{"compound": "Mn6(P3O10)(P2O7)2", "space_group": "P21/m", "method": "r2SCAN+U", "Mn 3d partial density of states at the Fermi level per eV per Mn atom": 0.52, "P 3p partial density of states at the Fermi level per eV per P atom": 0.007, "O 2p partial density of states at the Fermi level per eV per O atom": 0.10}
{"compound": "Nb₂RhTe₆", "space_group": "C2/m, monoclinic", "method": "r2SCAN+rVV10", "Rh 4d partial density of states at the Fermi level per eV per Rh atom": 0.35, "Nb 4d partial density of states at the Fermi level per eV per Nb atom": 0.81, "Te 5s partial density of states at the Fermi level per eV per Te atom": 0.015, "Te 5p partial density of states at the Fermi level per eV per Te atom": 0.33}